compound & space group & theory & mean Bader charge (Rb) [e] & mean Bader charge (K) [e] & mean Bader charge (O) [e] & mean Bader charge (H) [e] & mean Bader charge (Br) [e] \\
\hline
RbK(OH)Br & P2$_1$/m & r2SCAN+rVV10 & 0.83 & 0.84 & -1.34 & 0.50 & -0.83 \\